rhombohedral Bi2Ge3S6 [R3m]
functional: r2SCAN+rVV10
remark: metallic, and in good metals electrons carry most of the heat
bulk over shear modulus: 1.68
longitudinal sound speed: 3.21 km/s
transverse sound speed: 1.85 km/s
mean sound speed: 2.05 km/s
Debye temperature: 215 K
minimum lattice thermal conductivity: 0.48 W/(m K)

monoclinic La5SbTe5 [C2/m]
functional: r2SCAN+rVV10
remark: metallic, and in good metals electrons carry most of the heat
bulk over shear modulus: 1.88
longitudinal sound speed: 3.66 km/s
transverse sound speed: 2.04 km/s
mean sound speed: 2.27 km/s
Debye temperature: 203 K
minimum lattice thermal conductivity: 0.39 W/(m K)

weberite-type Gd3NbO7 [C222_1]
functional: r²SCAN
bulk over shear modulus: 1.80
longitudinal sound speed: 5.78 km/s
transverse sound speed: 3.26 km/s
mean sound speed: 3.63 km/s
Debye temperature: 450 K
minimum lattice thermal conductivity: 1.2 W/(m K)

orthorhombic YMoRu [Imma]
functional: r²SCAN
remark: metallic, and in good metals electrons carry most of the heat
bulk over shear modulus: 4.31
longitudinal sound speed: 5.02 km/s
transverse sound speed: 2.12 km/s
mean sound speed: 2.39 km/s
Debye temperature: 269 K
minimum lattice thermal conductivity: 0.73 W/(m K)